DFT results

When Mg at the Ga position (Mg_Ga) in Ga2TeS2 [Cc] (site 4a at 0.15 0.41 0.48) is calculated with r2SCAN+rVV10 with HSE06 band edges (remark: further charges may be stable), the zero phonon line (electron capture at charge 0) is 2.01 eV, the relaxation energy (electron capture at charge 0) is 0.35 eV, the mean phonon energy (electron capture at charge 0) is 30 meV, the lower bound on the Huang Rhys factor (electron capture at charge 0) is 11.7, the classical barrier to nonradiative capture (electron capture at charge 0) is 1.97 eV and the emission peak if radiative (electron capture at charge 0) is 1.66 eV. We ran r2SCAN+rVV10 on monolayer YOI stacked on monolayer ZrS2 and found that its binding energy is 12.0 meV/Å², its spacing is 3.53 Å and its interface dipole is -0.107 eV. When SnSiCo6Ge4 [P6/mmm] is calculated with r2SCAN, the volume is 13.7 Å³/atom. When Ca2Rh5InAs2 [P4/mbm] is calculated with r2SCAN, the permittivity at 633 nm (ε1) is -0.49 and the permittivity at 633 nm (ε2) is 19. When NaInZrSe3 [P2_1/m] is calculated with PBEsol, the shear modulus (Hill average) is 22.19 GPa, the Young's modulus (Hill average) is 54.50 GPa, the Poisson's ratio (Hill average) is 0.228, the longitudinal speed of sound in a polycrystal is 3.455 km/s, the transverse speed of sound in a polycrystal is 2.051 km/s and the elastic Debye temperature is 233.0 K. When ordered Si0.5Ge0.5O2 [I-4] is calculated with mBJ, the median energy of the optical transitions is 15.64 eV. We ran r2SCAN on infinite-layer SrCuO2 (+2.4% uniaxial strain along [110]) and found that its computed band gap is 0.00 eV. Measurements on unstrained SrCuO2 (phase not stated) find an optical gap of 1.8 eV. When LaGeNbSe5 [P-1] is calculated with r2SCAN+rVV10, the formation energy is -1.14 eV/atom. We ran r2SCAN with spin–orbit coupling on Lu4Hf3O12 [P-1] and found that its valence spin splitting is 0.00 meV, its valence spin splitting coefficient α is 0.00 eV Å, its conduction spin splitting is 0.00 meV and its conduction spin splitting coefficient α is 0.00 eV Å. When Sr2Mg3In4 [Cmce] is calculated with r2SCAN, the permittivity at 633 nm (ε1) is -13 and the permittivity at 633 nm (ε2) is 17. We ran r2SCAN+U on AgCoRuF6 [P-31c] and found that its electron mass (in the ab plane) is 12 m_e. When CsNaPtAs2 [Cmcm] is calculated with r2SCAN+rVV10, the hole mass (along c) is 0.14 m_e, the hole mass (along b) is 2.7 m_e and the hole mass (along a) is 5.5 m_e. When WNi6Pt5 [Immm] is calculated with r2SCAN, the field gradient Vzz (W) is 15.0 ×10²¹ V/m² and the field gradient's asymmetry (W) is 0.18. We ran r2SCAN on Ti4Al2O [P-3m1] and found that its formation energy is -1.00 eV/atom. We ran r2SCAN on Co2PdTe4 [Fd-3m] and found that its plasma energy is 2.7 eV, its root mean square Fermi speed is 0.40 ×10⁶ m/s, its coupling weighted logarithmic mean phonon energy is 13 meV, its coupling weighted root mean square phonon energy is 18 meV, its lambda times mean square phonon energy is 110 meV² and its phonon energy below which half of lambda lies is 14 meV. We ran PBEsol on YScCr2O8 [I-4m2] and found that its volume is 12.2 Å³/atom.